Computed values

1. strontium metasilicate (Pm-3m): r2SCAN 11 component of the elastic stiffness tensor in Voigt notation 354 GPa, 12 component of the elastic stiffness tensor in Voigt notation 167 GPa, 44 component of the elastic stiffness tensor in Voigt notation 239 GPa
2. B3NbTa (Cmcm): r2SCAN 44 component of the elastic stiffness tensor in Voigt notation 230 GPa, 55 component of the elastic stiffness tensor in Voigt notation 262 GPa, 66 component of the elastic stiffness tensor in Voigt notation 255 GPa